First-principles data

Calculations on K4CaTi4Te9 in P3m1 with DFT (r2SCAN) yield a volume of the unit cell (18 atoms) of 557.3 Å³. With MACE-MPA-0 (machine-learned potential), we obtain for orthorhombic ZnPtHf4 in No. 65 a volume of the unit cell (Z = 2) of 235.1 Å³. With optPBE-vdW, we obtain for tetragonal In4ScLu3 in No. 139 a volume of the unit cell of 393.4 Å³ and a number of formula units Z of 2. Calculations on tetragonal Al7NP6 in No. 119 with DFT (LDA) yield a volume of the unit cell of 509.5 Å³, a number of atoms in the cell of 28 and a volume per atom of 18.20 Å³. Calculations on tetragonal Mn2PrSi2C in No. 123 with DFT (r2SCAN) yield a volume of the unit cell (6 atoms) of 87.90 Å³ and a volume per atom of 14.65 Å³. Calculations on orthorhombic AlMnCrSi3 in No. 38 with DFT (r2SCAN) yield a volume of the unit cell (Z = 2) of 140.8 Å³ and a volume per atom of 11.73 Å³. With DFT-PBE, we obtain for tetragonal zirconium oxysulfide in No. 129 a volume of the unit cell of 83.35 Å³ and a number of formula units Z of 2. Calculations on trigonal Al5Cu2Ag5 in No. 156 with DFT (LDA) yield a volume of the unit cell (Z = 1) of 180.1 Å³ and a volume per atom of 15.01 Å³. With SevenNet-l3i5 (machine-learned potential), we obtain for orthorhombic Al2Ga2RhRu3Ta4 in No. 44 a volume of the unit cell of 371.7 Å³ and a number of atoms in the cell of 24. With BEEF-vdW, we obtain for orthorhombic ordered W0.75Mo0.25C in No. 38 a volume of the unit cell (16 atoms) of 168.4 Å³. With DFT (r2SCAN), we obtain for tetragonal RhSc2 in No. 139 a volume of the unit cell (Z = 2) of 116.2 Å³. Calculations on tetragonal GeGaSbS4 in No. 119 with PET-OMAD-S (machine-learned potential) yield a volume of the unit cell (14 atoms) of 282.6 Å³. Calculations on Laves phase Bi2Rb with DFT (LDA) yield a volume of the unit cell of 835.1 Å³, a number of formula units Z of 8 and a volume per atom of 34.80 Å³. With EAM (force field), we obtain for hexagonal Ag3Ti in No. 194 a volume of the unit cell (8 atoms) of 139.0 Å³. Calculations on monoclinic Ga2MgS2Se2 in No. 5 with DFT-PBEsol yield a volume of the unit cell (14 atoms) of 326.0 Å³. With PET-MAD-S 1.6 (machine-learned potential), we obtain for cubic Sn2Sc6N in No. 225 a volume of the unit cell (36 atoms) of 719.5 Å³.